DFT results

r2SCAN meta-GGA gives cubic Sc$_3$AlO (Pm-3m, cubic) a unit cell volume of 83.80 Å³ and a number of formula units Z of 1. optB88-vdW gives Sn3NbS2Se3 (P3m1) a unit cell volume (9 atoms) of 224.4 Å³. r2SCAN meta-GGA gives K2Se2S (Cmc21) a unit cell volume of 606.6 Å³ and a number of atoms in the cell of 20. DFT (PBE) predicts that triclinic YInSiGeO$_7$ (P1, triclinic) has a unit cell volume (Z = 1) of 146.9 Å³. PET-MAD-S 1.6+D3(BJ) (machine-learned potential) predicts that monoclinic ZrSn$_2$S$_4$Se$_2$ (C2/m, monoclinic) has a unit cell volume of 432.1 Å³, a number of atoms in the cell of 18 and a volume per atom of 24.00 Å³. r2SCAN meta-GGA gives hexagonal RbBr$_2$F (P6$_3$/mmc, hexagonal) a unit cell volume of 283.7 Å³ and a number of atoms in the cell of 8. rev-vdW-DF2 gives rhombohedral TlSbPF (R3m, rhombohedral) a unit cell volume (hexagonal axes, Z = 3) of 285.6 Å³. DFT (PBEsol) predicts that trigonal PbTiCSn (P3m1, trigonal) has a unit cell volume of 83.01 Å³ and a number of formula units Z of 1. SevenNet-0 (machine-learned potential) predicts that hexagonal HfPtAl (P6$_3$/mmc, hexagonal) has a unit cell volume of 103.3 Å³ and a number of formula units Z of 2. r2SCAN meta-GGA gives VCr4 (I4/m) a unit cell volume of 129.4 Å³ and a number of atoms in the cell of 10. DFT (PBEsol) gives rhombohedral Sn$_2$Zn$_5$S$_7$ (R3m, rhombohedral) a unit cell volume (hexagonal axes) of 915.8 Å³ and a number of formula units Z of 3. r2SCAN meta-GGA predicts that Pb2LaNbO6 (I4/m) has a unit cell volume (Z = 2) of 307.6 Å³.